| Formula | Space group | System | Functional | Result |
|---|---|---|---|---|
| Cl$_{5}$HK$_{2}$Sn | Cmc2$_{1}$ | - | r²SCAN+rVV10 | volume 25.8 Å³ per atom |
| La$_{2}$Pt$_{3}$RhSn$_{4}$ | P$\bar{4}$m2 | - | r2SCAN | interband ε2 (3 eV) 9.4; interband ε2 (5 eV) 7.5 |
| K2SiSe3 | P-1 | - | r²SCAN+rVV10 | density 3.17 g/cm³; energy above competing phases -19 meV/atom; cohesive energy 3.59 eV/atom |
| ClF$_{4}$NO | I4cm | at 1 gigapascals | PBEsol+D3(BJ) | calculated band gap 1.80 eV |
| As$_{2}$InMgRb | C2/m | - | r²SCAN+rVV10 shifted to the HSE06 gap | refractive index at 589 nm (at 21° from c) 2.90; refractive index at 589 nm (along b) 3.18; refractive index at 589 nm (at 30° from a) 3.26 |
| NiPd$_{4}$Zn | P4/mmm | - | r²SCAN with spin–orbit coupling | orbital moments (spins along c, Ni) 0.064 μB; orbital moments (spins along a, Ni) 0.070 μB |
| In3Ga2P2Sb3 | R3m | - | LDA | lowest optical phonon at the zone centre (negative if imaginary) 27.93 cm⁻¹ |
| Ba$_{2}$H$_{2}$S | P$\bar{3}$m1 | - | PBEsol | energy of formation -1.17 eV per atom |
| Sb3PoO9 | Cmcm | - | r²SCAN shifted to the HSE06 gap | calculated onset above band gap 0.21 eV; onset of direct absorption at 10 per μm 2.11 eV; direct absorption at 589 nm 9.0 per μm; efficiency of an ideal solar cell 0.5 μm thick by direct absorption 18.2 % |
| BaMnSbF | P4/nmm | - | r²SCAN+rVV10 | electrons per atom (filled shells, Ba 5p) 6.0; band centre from the valence band top (filled shells, Ba 5p) -13.25 eV; electrons per atom (filled shells, Mn 3d) 5.5; band centre from the valence band top (filled shells, Mn 3d) -3.12 eV; electrons per atom (filled shells, Sb 5s) 1.7; band centre from the valence band top (filled shells, Sb 5s) -9.06 eV |
| Ru4ZnGa5 | P4/mmm | - | PET-MAD-S 1.6 (machine-learned potential) | bulk modulus 162 GPa |
| BGeLiO$_{4}$ | I$\bar{4}$ | +0.5% (110) biaxial strain | GW (G0W0 from PBE) | calculated band gap 7.48 eV |
| Ba$_{2}$Cd$_{2}$Cu$_{2}$S$_{5}$ | C2/m | - | r2SCAN | mean phonon frequency (Ba) 83 cm-1; mean phonon frequency (Cu) 109 cm-1; mean phonon frequency (Cd) 97 cm-1; mean phonon frequency (S) 222 cm-1 |
| IK$_{2}$O$_{6}$Rb$_{3}$ | C2/m | - | r2SCAN | nearest neighbours (I–O) 1.91 Å; nearest neighbours (K–O) 2.72 Å; nearest neighbours (Rb–O) 2.75 Å |
| As$_{2}$CaMn$_{2}$ | P$\bar{3}$m1 | double counting: following, kelvin: 600 | r²SCAN+DMFT at 600 K | magnetic ions' share of the states at the poorer edge of the gap by DMFT, taken as 0 if there is no gap or a wide band sets it 34 % |
| InAl3Sb2As2 | Cm | +1.6% biaxial strain in the (010) plane | r2SCAN | lowest optical phonon at the zone centre (negative if imaginary) 44.08 cm⁻¹ |